{"formula": "chalcopyrite AgTlSe2", "xc": "HSE", "conventional cell volume (16 atoms) [Å³]": 468.9}
{"formula": "MgHgSeTe", "sg": "#25", "xc": "GGA-PBEsol", "conventional cell volume (4 atoms) [Å³]": 122.4, "volume per atom [Å³]": 30.60}
{"formula": "ScFe4P2", "sg": "P42/mnm", "xc": "GGA-PBE", "unit-cell volume [Å³]": 169.3, "number of formula units Z": 2}
{"formula": "ZnLu2O4", "sg": "I4/mmm", "xc": "GGA-PBEsol", "conventional cell volume [Å³]": 166.1, "number of formula units Z": 2}
{"formula": "rock-salt InP", "sg": "Fm-3m", "xc": "GGA-PBEsol", "volume of the conventional unit cell [Å³]": 162.9, "number of formula units Z": 4, "volume per atom [Å³]": 20.36}
{"formula": "In5BP5Sb", "sg": "#25", "xc": "SOGGA", "unit-cell volume [Å³]": 283.7, "number of formula units Z": 1}
{"formula": "Zn5SnSi", "sg": "#123", "xc": "SevenNet-0 (machine-learned potential)", "volume of the conventional unit cell [Å³]": 128.8, "number of formula units Z": 1}
{"formula": "InGa2AlSe6", "sg": "R3", "xc": "GGA-PBE", "cell volume V (hexagonal axes) [Å³]": 692.3, "number of formula units Z": 3}
{"formula": "LiCr2O4", "sg": "#74", "xc": "r2SCAN+U", "unit cell volume (Z = 4) [Å³]": 269.6, "volume per atom [Å³]": 9.630}
{"formula": "CoPdNi2", "sg": "#156", "xc": "GGA-PBEsol", "volume of the unit cell [Å³]": 46.66, "number of atoms in the cell": 4, "volume per atom [Å³]": 11.66}
{"formula": "Ge2Mg2SeTe3", "sg": "#123", "xc": "GGA-PBE", "unit-cell volume [Å³]": 205.6, "number of atoms in the cell": 8, "volume per atom [Å³]": 25.70}
{"formula": "SrCu3Si2", "sg": "C2/m", "xc": "r²SCAN", "unit cell volume (24 atoms) [Å³]": 400.3, "volume per atom [Å³]": 16.68}
{"formula": "PbSn2GeTe4", "sg": "#8", "xc": "r2SCAN+rVV10", "unit cell volume [Å³]": 503.4, "number of formula units Z": 2}
{"formula": "Nb5Zn", "sg": "#65", "xc": "r²SCAN", "unit cell volume [Å³]": 208.3, "number of formula units Z": 2}
{"formula": "LaTiPd6", "sg": "#123", "xc": "r²SCAN", "volume of the conventional unit cell (Z = 1) [Å³]": 133.0}
{"formula": "CdTe", "xc": "GGA-PBE", "unit cell volume [Å³]": 290.0, "number of atoms in the cell": 8}
{"formula": "ZnSiSb2", "sg": "#156", "xc": "GGA-PBEsol", "volume of the conventional unit cell (4 atoms) [Å³]": 109.3}
{"formula": "BaCuSi", "sg": "P63/mmc", "xc": "MACE-MPA-0 (machine-learned potential)", "unit-cell volume [Å³]": 152.1, "number of atoms in the cell": 6}
{"formula": "Y4Rh7Ga6", "sg": "#229", "xc": "r²SCAN", "unit-cell volume (Z = 2) [Å³]": 587.5, "volume per atom [Å³]": 17.28}
{"formula": "LiPt2O4", "sg": "C2/c", "xc": "r²SCAN", "conventional cell volume [Å³]": 344.1, "number of atoms in the cell": 28}
{"formula": "Cu2SiS3", "sg": "Cmc21", "xc": "r²SCAN", "unit cell volume [Å³]": 418.1, "number of atoms in the cell": 24}
{"formula": "Na2OsS4", "sg": "#189", "xc": "SevenNet-l3i5 (machine-learned potential)", "unit cell volume [Å³]": 432.1, "number of atoms in the cell": 21}
{"formula": "Eu3Ni4Al4", "sg": "#217", "xc": "PBE+U", "volume of the unit cell [Å³]": 427.9, "number of atoms in the cell": 22}
{"formula": "ZrIr2Ni", "sg": "#123", "xc": "BEEF-vdW", "unit cell volume (4 atoms) [Å³]": 60.57}
{"formula": "LiCePd6", "sg": "#225", "xc": "r²SCAN", "conventional cell volume [Å³]": 513.9, "number of formula units Z": 4}
{"formula": "In3P2N", "sg": "#119", "xc": "r²SCAN", "unit cell volume [Å³]": 263.1, "number of formula units Z": 2, "volume per atom [Å³]": 21.92}
{"formula": "RbInS2", "sg": "#166", "xc": "WC", "cell volume V (hexagonal axes, Z = 3) [Å³]": 301.7, "volume per atom [Å³]": 25.14}
{"formula": "ScPt2In2", "sg": "P-3m1", "xc": "r2SCAN+rVV10", "volume of the conventional unit cell [Å³]": 98.90, "number of formula units Z": 1}
{"formula": "Mg3BiSb", "sg": "#156", "xc": "r2SCAN+rVV10", "unit cell volume [Å³]": 133.6, "number of atoms in the cell": 5}
{"formula": "Ni2P3O10", "sg": "#11", "xc": "PBE+U", "cell volume V [Å³]": 351.6, "number of formula units Z": 2, "volume per atom [Å³]": 11.72}
{"formula": "YbAm2NbO6", "sg": "#14", "xc": "r²SCAN", "cell volume V (Z = 2) [Å³]": 276.0}
{"formula": "RbKZn2F6", "sg": "#225", "xc": "PET-MAD-S 1.6 (machine-learned potential)", "volume of the unit cell [Å³]": 541.1, "number of formula units Z": 4}